Calculated properties

SrAg₂SiSe₄ (I222) / HSE06+SOC / σ/τ (undoped, 600 K): 0.00019 ×10¹⁸ per Ω m s / σ/τ (undoped, 900 K): 0.0079 ×10¹⁸ per Ω m s
low-temperature monoclinic barium bismuthate (P2₁/c) / HSE06+SOC / σ/τ (undoped, 600 K): 0.033 ×10¹⁸ per Ω m s / σ/τ (undoped, 900 K): 0.41 ×10¹⁸ per Ω m s
Ba₃Mg₂Cu₂P₄ (P-3m1) / HSE06+SOC / σ/τ (undoped, 600 K): 0.0086 ×10¹⁸ per Ω m s / σ/τ (undoped, 900 K): 0.15 ×10¹⁸ per Ω m s
Ag₂InAlTe₄ (I-4) / r2SCAN+SOC (remark: The undoped crystal's own electrons and holes change the coefficient by 10 μV/K or more up to 10¹⁸ per cm³ at 900 K, and the second set's often at heavier doping and lower temperature too. Those values hang on the gap, and on giving electrons and holes the same relaxation time. r2SCAN usually makes a gap too narrow. HSE06 gives these bands a gap of 1.32 eV) / undoped electrical conductivity over relaxation time along the a axis at 600 K: 0.00031 ×10¹⁸ per Ω m s / undoped electrical conductivity over relaxation time along the a axis at 900 K: 0.013 ×10¹⁸ per Ω m s / σcc/τ at zero doping and T = 600 K: 0.00031 ×10¹⁸ per Ω m s / σcc/τ at zero doping and T = 900 K: 0.012 ×10¹⁸ per Ω m s
Ca4SbAsO (I4mm) / HSE06+SOC / σ/τ (undoped, 900 K): 0.00012 ×10¹⁸ per Ω m s
Sr₄Bi₂S (Cmce) / HSE06+SOC / undoped electrical conductivity over relaxation time along the a axis at room temperature: 3.5e-06 ×10¹⁸ per Ω m s / undoped electrical conductivity over relaxation time along the a axis at 600 K: 0.0043 ×10¹⁸ per Ω m s / undoped electrical conductivity over relaxation time along the a axis at 900 K: 0.061 ×10¹⁸ per Ω m s / σbb/τ at zero doping and T = 300 K: 3.8e-06 ×10¹⁸ per Ω m s / σbb/τ at zero doping and T = 600 K: 0.0047 ×10¹⁸ per Ω m s / σbb/τ at zero doping and T = 900 K: 0.066 ×10¹⁸ per Ω m s
ScAgGe (P-62m) / r2SCAN+SOC (remark: The undoped crystal's own electrons and holes change the coefficient by 10 μV/K or more up to 10²⁰ per cm³ at 300 K, up to 10²¹ at 600 K and up to 10²¹ at 900 K, and the second set's often at heavier doping and lower temperature too. Those values, of which some even have their sign reversed, hang on the overlap, and on giving electrons and holes the same relaxation time. r2SCAN can close a real gap. HSE06 gives these bands no gap) / σ/τ (undoped, 300 K): 35 ×10¹⁸ per Ω m s / σ/τ (undoped, 600 K): 39 ×10¹⁸ per Ω m s / σ/τ (undoped, 900 K): 44 ×10¹⁸ per Ω m s
Ba₂Ca₂BiAsO (I4mm) / HSE06+SOC / undoped electrical conductivity over relaxation time along the a axis at room temperature: 0.00086 ×10¹⁸ per Ω m s / undoped electrical conductivity over relaxation time along the a axis at 600 K: 0.10 ×10¹⁸ per Ω m s / undoped electrical conductivity over relaxation time along the a axis at 900 K: 0.64 ×10¹⁸ per Ω m s / σcc/τ at zero doping and T = 300 K: 6.4e-05 ×10¹⁸ per Ω m s / σcc/τ at zero doping and T = 600 K: 0.0073 ×10¹⁸ per Ω m s / σcc/τ at zero doping and T = 900 K: 0.039 ×10¹⁸ per Ω m s